Calculated properties

Within r²SCAN+rVV10, Ag (110)/1L-HfS₂ is found to have an unrelaxed work of adhesion of 0.826 J m⁻², a vertical distance between the monolayer and the surface of 2.34 Å, a contact work function of 4.12 eV and a vacuum-level shift ΔE_vac upon sheet adsorption of 0.919 eV. ZrN (100)/1L-Bi₂Te₃ was studied in r²SCAN+rVV10, where its unrelaxed work of adhesion equals 1.17 J m⁻², its vertical distance between the monolayer and the surface equals 2.98 Å, its contact work function equals 2.17 eV and its vacuum-level shift ΔE_vac upon sheet adsorption equals 1.86 eV. Within r²SCAN+rVV10, W (110)/1L-ZrSe₂ (remark: the sheet didn't stay whole) is found to have an unrelaxed work of adhesion of 2.18 J m⁻², a vertical distance between the monolayer and the surface of 2.24 Å, a contact work function of 4.92 eV and a vacuum-level shift ΔE_vac upon sheet adsorption of -0.0291 eV. Within r²SCAN+rVV10, Cu (100)/1L-TiS₃ (remark: the sheet didn't stay whole) is found to have an unrelaxed work of adhesion of 2.123 J m⁻², a vertical distance between the monolayer and the surface of 2.135 Å, a contact work function of 4.652 eV and a vacuum-level shift ΔE_vac upon sheet adsorption of 0.446 eV. Bi (01-12)/1L-PtTe₂ was studied in r²SCAN+rVV10, where its unrelaxed work of adhesion equals 0.399 J m⁻², its vertical distance between the monolayer and the surface equals 3.46 Å and its contact work function equals 4.15 eV. Within r²SCAN+rVV10, Au (111)/1L-ZrS₂ is found to have an unrelaxed work of adhesion of 0.621 J m⁻², a vertical distance between the monolayer and the surface of 2.67 Å, a contact work function of 5.28 eV and a vacuum-level shift ΔE_vac upon sheet adsorption of -0.00590 eV. Within r²SCAN+rVV10, W (110)/1L-InSe (remark: the sheet didn't stay whole) is found to have an unrelaxed work of adhesion of 4.730 J m⁻², a vertical distance between the monolayer and the surface of 1.96 Å, a contact work function of 5.030 eV and a vacuum-level shift ΔE_vac upon sheet adsorption of 0.315 eV. Within r²SCAN+rVV10, Pt₃Sn (111)/1L-Sb₂Te₃ (remark: the sheet didn't stay whole) is found to have an unrelaxed work of adhesion of 2.03 J m⁻², a vertical distance between the monolayer and the surface of 2.50 Å, a contact work function of 5.26 eV and a vacuum-level shift ΔE_vac upon sheet adsorption of -0.492 eV. Within r²SCAN+rVV10, monolayer GaS on ZrSiSe is found to have an unrelaxed work of adhesion of 0.244 J m⁻², a vertical distance between the monolayer and the surface of 3.43 Å, a contact work function of 4.891 eV and a vacuum-level shift ΔE_vac upon sheet adsorption of -0.009 eV. Within r²SCAN+rVV10, HfSiS/1L-GeS is found to have an unrelaxed work of adhesion of 0.323 J m⁻², a vertical distance between the monolayer and the surface of 3.09 Å, a contact work function of 4.69 eV and a vacuum-level shift ΔE_vac upon sheet adsorption of -0.140 eV. Within r²SCAN+rVV10, monolayer h-BN on Ti(10-11) is found to have an unrelaxed work of adhesion of 2.042 J m⁻², a vertical distance between the monolayer and the surface of 2.247 Å, a contact work function of 4.158 eV and a vacuum-level shift ΔE_vac upon sheet adsorption of -0.825 eV. Within r²SCAN+rVV10, graphite/1L-MoSe₂ is found to have an unrelaxed work of adhesion of 0.327 J m⁻², a vertical distance between the monolayer and the surface of 3.543 Å, a contact work function of 4.297 eV and a vacuum-level shift ΔE_vac upon sheet adsorption of 0.218 eV. Mo (111)/1L-h-BN was studied in r²SCAN+rVV10, where its unrelaxed work of adhesion equals 0.427 J m⁻², its vertical distance between the monolayer and the surface equals 3.06 Å, its contact work function equals 4.106 eV and its vacuum-level shift ΔE_vac upon sheet adsorption equals -1.057 eV. Ru (10-10)/1L-PtSe₂ was studied in r²SCAN+rVV10 (remark: the sheet didn't stay whole), where its unrelaxed work of adhesion equals 2.453 J m⁻², its vertical distance between the monolayer and the surface equals 1.879 Å, its contact work function equals 4.830 eV and its vacuum-level shift ΔE_vac upon sheet adsorption equals 0.315 eV. Sn (101)/1L-GaSe was studied in r²SCAN+rVV10, where its unrelaxed work of adhesion equals 0.287 J m⁻², its vertical distance between the monolayer and the surface equals 3.386 Å, its contact work function equals 4.141 eV and its vacuum-level shift ΔE_vac upon sheet adsorption equals -0.049 eV. monolayer SnSe on ZrN(100) was studied in r²SCAN+rVV10 (remark: the sheet didn't stay whole), where its unrelaxed work of adhesion equals 1.353 J m⁻², its vertical distance between the monolayer and the surface equals 2.888 Å, its contact work function equals 2.249 eV and its vacuum-level shift ΔE_vac upon sheet adsorption equals 1.225 eV.